Computed values

Compound	Space group	Functional	Result
ScNi<sub>4</sub>As<sub>2</sub>	#136	r²SCAN	λ<sub>e</sub>-ph 0.26; relative contribution of the three lowest phonon branches to λ 14 %; T<sub>c</sub> 0.00 K; T<sub>c</sub>^aniso 0.00 K; γ (with electron-phonon mass enhancement) 11 mJ/(K² mol of formula units); spin-summed density of states at the Fermi energy 0.52 per eV per atom
SrZnSi	#194	r²SCAN	λ<sub>e</sub>-ph 0.17; relative contribution of the three lowest phonon branches to λ 17 %; T<sub>c</sub> 0.00 K; T<sub>c</sub>^aniso 0.00 K; γ (with electron-phonon mass enhancement) 1.5 mJ/(K² mol of formula units); spin-summed density of states at the Fermi energy 0.18 per eV per atom
MgNi2Sn	Fm-3m	PBEsol with spin–orbit coupling	λ<sub>e</sub>-ph 0.31; relative contribution of the three lowest phonon branches to λ 54 %; T<sub>c</sub> 0.00 K; T<sub>c</sub>^aniso 0.00 K; γ (with electron-phonon mass enhancement) 6.0 mJ/(K² mol of formula units); spin-summed density of states at the Fermi energy 0.48 per eV per atom
Sr2Mg3Zn2	C2/m	r²SCAN	λ<sub>e</sub>-ph 0.46; relative contribution of the three lowest phonon branches to λ 29 %; T<sub>c</sub> 0.50 K; T<sub>c</sub>^aniso 0.56 K; critical temperature T<sub>c</sub> estimated with McMillan's equation 0.59 K; Tc (Allen-Dynes) 0.60 K
tungsten aluminum boride MAB phase	-	r²SCAN	λ<sub>e</sub>-ph 0.25; relative contribution of the three lowest phonon branches to λ 37 %; T<sub>c</sub> 0.00 K; T<sub>c</sub>^aniso 0.00 K; γ (with electron-phonon mass enhancement) 1.6 mJ/(K² mol of formula units); spin-summed density of states at the Fermi energy 0.18 per eV per atom
BaPt<sub>5</sub>	#191	PBEsol with spin–orbit coupling	λ<sub>e</sub>-ph 0.27; relative contribution of the three lowest phonon branches to λ 32 %; T<sub>c</sub> 0.00 K; T<sub>c</sub>^aniso 0.00 K; γ (with electron-phonon mass enhancement) 8.4 mJ/(K² mol of formula units); spin-summed density of states at the Fermi energy 0.47 per eV per atom
NiCu2Zn	P4/mmm	r²SCAN	λ<sub>e</sub>-ph 0.12; relative contribution of the three lowest phonon branches to λ 38 %; T<sub>c</sub> 0.00 K; T<sub>c</sub>^aniso 0.00 K; γ (with electron-phonon mass enhancement) 2.5 mJ/(K² mol of formula units); spin-summed density of states at the Fermi energy 0.24 per eV per atom
Re<sub>3</sub>As<sub>7</sub>	#229	r²SCAN	λ<sub>e</sub>-ph 1.31; relative contribution of the three lowest phonon branches to λ 11 %; T<sub>c</sub> 17 K; T<sub>c</sub>^aniso 17 K; critical temperature T<sub>c</sub> estimated with McMillan's equation 16 K; Tc (Allen-Dynes) 17 K